DFT results

| Crystal | Method | Remark | Valence offset (film less substrate) [eV] | Conduction offset (film less substrate) [eV] |
|---|---|---|---|---|
| CuGaSe₂ (110) [I4̄2d]/Si₃Ge (112) [P4̄m2] [diamond structure (110)] heterostructure | HSE06 | not checked against measurements | -0.55 | -0.02 |